DFT results

Calculations on tetragonal Sr₂Ca₅Mg (space group I4/mmm) with r2SCAN meta-GGA yield a Sr 4d PDOS at EF (states/eV/Sr atom) of 1.31 and a Ca 3d PDOS at EF (states/eV/Ca atom) of 0.91.

With r2SCAN meta-GGA, we obtain for orthorhombic TiV₂C₂ (space group Immm) a Ti 3d PDOS at EF (states/eV/Ti atom) of 0.39, a V 3d PDOS at EF (states/eV/V atom) of 0.63 and a C 2p PDOS at EF (states/eV/C atom) of 0.044.

Calculations on NbMnRu2 (space group P4/mmm) with r2SCAN meta-GGA yield a Nb 4d PDOS at EF (states/eV/Nb atom) of 0.26, a Mn 3d PDOS at EF (states/eV/Mn atom) of 0.19 and a Ru 4d PDOS at EF (states/eV/Ru atom) of 0.34.

Calculations on orthorhombic Ni₅AlP₂ (space group Immm) with r2SCAN meta-GGA yield a Ni 3d PDOS at EF (states/eV/Ni atom) of 0.59, an Al 3p PDOS at EF (states/eV/Al atom) of 0.25 and a P 3p PDOS at EF (states/eV/P atom) of 0.42.

With r2SCAN meta-GGA, we obtain for MgHf2Pd3 (space group P-3m1) a Hf 5d PDOS at EF (states/eV/Hf atom) of 0.96 and a Pd 4d PDOS at EF (states/eV/Pd atom) of 0.22.

With r2SCAN meta-GGA, we obtain for orthorhombic EuHg₅ (space group Cmmm) a Eu 5d PDOS at EF (states/eV/Eu atom) of 0.94, a Eu 4f PDOS at EF (states/eV/Eu atom) of 0.29 and a Hg 5d PDOS at EF (states/eV/Hg atom) of 0.010.

With r2SCAN meta-GGA, we obtain for tetragonal Ca₁₀Sb₄O₃ (space group I4/mmm) a Ca 3d PDOS at EF (states/eV/Ca atom) of 0.51, a Sb 5s PDOS at EF (states/eV/Sb atom) of 0.010, a Sb 5p PDOS at EF (states/eV/Sb atom) of 0.041 and an O 2p PDOS at EF (states/eV/O atom) of 0.019.

Calculations on tetragonal CmSiO₄ (space group I4₁/amd) with r2SCAN meta-GGA yield a Cm 6d partial density of states at the Fermi level per eV per Cm atom of 0.051, a Cm 5f partial density of states at the Fermi level per eV per Cm atom of 0.94, a Si 3p PDOS at EF (states/eV/Si atom) of 0.010 and an O 2p PDOS at EF (states/eV/O atom) of 0.34.

With r2SCAN meta-GGA, we obtain for monoclinic IrPd₃Ge₄ (space group Pm) an Ir 5d PDOS at EF (states/eV/Ir atom) of 0.33, a Pd 4d PDOS at EF (states/eV/Pd atom) of 0.16, a Ge 4s PDOS at EF (states/eV/Ge atom) of 0.056 and a Ge 4p PDOS at EF (states/eV/Ge atom) of 0.19.

Calculations on monoclinic Ba₆Pt₂HI₃ (space group C2/m) with r2SCAN+rVV10 yield a Ba 5d PDOS at EF (states/eV/Ba atom) of 1.01, a Pt 5d PDOS at EF (states/eV/Pt atom) of 0.053, a H 1s PDOS at EF (states/eV/H atom) of 0.014 and an I 5p PDOS at EF (states/eV/I atom) of 0.087.

Calculations on tetragonal Y₂Pd₃ZnGe₄ (space group P4̄m2) with r2SCAN meta-GGA yield an Y 4d PDOS at EF (states/eV/Y atom) of 0.39, a Pd 4d PDOS at EF (states/eV/Pd atom) of 0.18, a Zn 3d PDOS at EF (states/eV/Zn atom) of 0.012, a Ge 4s PDOS at EF (states/eV/Ge atom) of 0.028 and a Ge 4p PDOS at EF (states/eV/Ge atom) of 0.30.

Calculations on InBi5 (space group Cmmm) with r2SCAN+rVV10 yield an In 5s PDOS at EF (states/eV/In atom) of 0.16, an In 5p PDOS at EF (states/eV/In atom) of 0.24, a Bi 6s PDOS at EF (states/eV/Bi atom) of 0.034 and a Bi 6p PDOS at EF (states/eV/Bi atom) of 0.56.